[r2SCAN+rVV10] Li4Sr3Bi4 in Immm: total spin moment = 0.00 μB per formula unit
[r2SCAN+rVV10] La4Pd3Te in P6_3/mmc: total spin moment = 0.00 μB per formula unit
[DFT-r2SCAN] Ti4Cd5N3 in R3m: total spin moment = 0.00 μB per formula unit
[r2SCANh] In24Al7SbN32 in P1: total spin moment = 0.00 μB per formula unit
[PBEsol+U] Hg2CrAl3O8 in R-3m (remark: another spin order may be lower): total spin moment = 3.00 μB per formula unit
[DFT-r2SCAN] Mn2NiGaC in P4/mmm: total spin moment = 0.00 μB per formula unit
[DFT-r2SCAN] Ca2PdAu in Fm-3m: total spin moment = 0.00 μB per formula unit
[DFT-r2SCAN] VFe2PdPt5 in Fmm2 (remark: doubtful; another spin order may be lower): total spin moment = 6.02 μB per formula unit
[DFT-r2SCAN] Li2In3 in P4/m: total spin moment = 0.00 μB per formula unit
[DFT-r2SCAN] V2Se2S in C2/m: total spin moment = 0.00 μB per formula unit
[DFT-PBE] MgAg2Sn in I4/mmm: total spin moment = 0.00 μB per formula unit
[DFT-HSE06] Ba3Mo2O9 in R-3c: total spin moment = 0.00 μB per formula unit
[optB88-vdW] CoS2 in Pa-3: total spin moment = 1.00 μB per formula unit
[DFT-r2SCAN] CuZn10Ga3Al4TaV5N24 in P1: total spin moment = 0.00 μB per formula unit
[DFT-r2SCAN] CoPt4Cu5 in P-1: total spin moment = 2.80 μB per formula unit
[DFT-PBEsol] V3InN4 in Pm-3m (remark: not the ground state): total spin moment = 3.07 μB per formula unit
[DFT-PBEsol] Cr3NbHf2N6 in P3m1 (remark: another spin order may be lower): total spin moment = 7.17 μB per formula unit
[DFT-r2SCAN] VMnB in Cmcm: total spin moment = 0.00 μB per formula unit
[DFT-PBEsol] LuScPd4Ag4 in Amm2: total spin moment = 0.00 μB per formula unit
[DFT-r2SCAN] K2Na3B3 in Pmmm: total spin moment = 0.00 μB per formula unit
[DFT-PBE] Ti3Cr2N5 in C2/m (remark: another spin order may be lower): total spin moment = 4.51 μB per formula unit
[DFT-r2SCAN] LaPd4B in P6/mmm: total spin moment = 0.00 μB per formula unit
[r2SCAN+rVV10] calcite-type CdCO3: total spin moment = 0.00 μB per formula unit
[DFT-r2SCAN] RuMo in Pm-3m (remark: doubtful; another spin order may be lower): total spin moment = 1.23 μB per formula unit